First-principles data

Crystal & Space group & Method & Remark & Result \\
\hline
Mo$_{6}$Ni$_{6}$C & Fd$\bar{3}$m, No. 227 & PBE & - & cell volume (Z = 8) 1291 Å³ \\
2H-CuAlO$_{2}$ & - & PW91 & - & cell volume V 82.08 Å³; number of atoms in the cell 8; volume per atom 10.26 Å³ \\
Sb$_{2}$O$_{5}$ & C2/c, No. 15 & AM05 & - & conventional cell volume (Z = 4) 328.4 Å³; volume per atom 11.73 Å³ \\
MgSnPSb & I2$_{1}$2$_{1}$2$_{1}$, No. 24 & r²SCAN & - & cell volume V (16 atoms) 470.3 Å³ \\
MoTiS$_{4}$ & P$\bar{3}$m1, No. 164 & GFN1-xTB (tight binding) & doubtful: it relaxed to a cell whose proportions differ from the given one's by over 8% & volume of the unit cell (12 atoms) 211.1 Å³ \\
Ta$_{5}$Rh & C2/m, No. 12 & MACE-MPA-0 (machine-learned potential) & - & conventional cell volume (12 atoms) 209.5 Å³ \\
K$_{4}$NiP$_{2}$ & R$\bar{3}$m, No. 166 & PBEsol & not the ground state & unit cell volume (hexagonal axes, 21 atoms) 671.4 Å³; volume per atom 31.97 Å³ \\
Zn2In2Se5 & P21 & r²SCAN+rVV10 & - & unit cell volume (36 atoms) 932.4 Å³; volume per atom 25.90 Å³ \\
SbBN2 & Pmma & vdW-DF & - & volume of the conventional unit cell 116.2 Å³; number of atoms in the cell 8 \\
LaYSbC$_{2}$ & I4mm, No. 107 & MACE-MPA-0 (machine-learned potential) & - & volume of the conventional unit cell 215.9 Å³; number of formula units Z 2 \\
Sr$_{2}$TiPbO$_{6}$ & P4/mmm, No. 123 & PBE & - & unit cell volume 139.9 Å³; number of formula units Z 1 \\
BaCaS2 & R-3m & r²SCAN & - & cell volume V (hexagonal axes) 334.3 Å³; number of atoms in the cell 12; volume per atom 27.86 Å³ \\
Sn$_{3}$MoO$_{6}$ & Pc, No. 7 & r²SCAN+rVV10 & - & conventional cell volume 1090 Å³; number of formula units Z 8; volume per atom 13.62 Å³ \\
LiIn & R$\bar{3}$m, No. 166 & PBE+D3 & - & unit cell volume (hexagonal axes, 6 atoms) 125.5 Å³ \\
Cs$_{2}$PtAuF$_{6}$ & Fm$\bar{3}$m, No. 225 & PBE & - & cell volume V 781.1 Å³; number of formula units Z 4; volume per atom 19.53 Å³ \\
NaSr$_{2}$AsI$_{2}$ & P$\bar{6}$m2, No. 187 & rSCAN & - & volume of the unit cell 215.6 Å³; number of formula units Z 1 \\
B12P6As3Bi2Sb & Pm & GFN1-xTB (tight binding) & - & cell volume 328.1 Å³; number of atoms in the cell 24 \\
TlCaB$_{5}$O$_{10}$ & P2$_{1}$/c, No. 14 & r²SCAN & - & unit cell volume 649.4 Å³; number of formula units Z 4 \\
LaCo$_{2}$GaN & Cmcm, No. 63 & r²SCAN & - & volume of the unit cell 298.8 Å³; number of formula units Z 4; volume per atom 14.94 Å³ \\
BaMg2Si2O7 & C2/c & r²SCAN & - & unit cell volume (Z = 8) 1264 Å³ \\
Pb$_{3}$SeTe$_{2}$ & P$\bar{3}$m1, No. 164 & r²SCAN & - & conventional cell volume (Z = 1) 198.0 Å³ \\
MgZn$_{3}$O$_{4}$ & Cmcm, No. 63 & SevenNet-l3i5 (machine-learned potential) & - & cell volume 414.0 Å³; number of formula units Z 4; volume per atom 12.94 Å³ \\
Ta$_{8}$In & I4/mmm, No. 139 & PBEsol & - & cell volume V 324.5 Å³; number of atoms in the cell 18 \\
CrO(AsO$_{4}$) & Cc, No. 9 & r²SCAN+U & - & unit cell volume (28 atoms) 397.9 Å³ \\
SbSiTe3 & R-3 & r²SCAN+rVV10 & - & cell volume (hexagonal axes) 972.6 Å³; number of formula units Z 6; volume per atom 32.42 Å³ \\
Ge$_{2}$Sb$_{2}$Te$_{5}$ & Cm, No. 8 & PBEsol & - & unit-cell volume (Z = 2) 537.4 Å³ \\
PrNi$_{5}$ & P6/mmm, No. 191 & CHGNet 0.3.0 (machine-learned potential) & - & unit cell volume 84.66 Å³; number of formula units Z 1; volume per atom 14.11 Å³ \\
SrPt$_{2}$Cd$_{3}$ & P6/mmm, No. 191 & r²SCAN & - & volume of the conventional unit cell (6 atoms) 132.1 Å³; volume per atom 22.02 Å³ \\
cubic BP & - & PBE+D3(BJ) & - & volume of the unit cell (Z = 4) 91.32 Å³; volume per atom 11.42 Å³ \\
CuIn$_{4}$AlTe$_{8}$ & P$\bar{4}$2m, No. 111 & PET-OMAD-S (machine-learned potential) & - & unit cell volume (14 atoms) 459.4 Å³ \\
CaRhO$_{3}$ & I4/m, No. 87 & r²SCAN & - & conventional cell volume 462.0 Å³; number of atoms in the cell 40 \\
Sr$_{7}$Ag$_{2}$Au$_{2}$ & Imm2, No. 44 & r²SCAN & - & cell volume 796.2 Å³; number of atoms in the cell 22 \\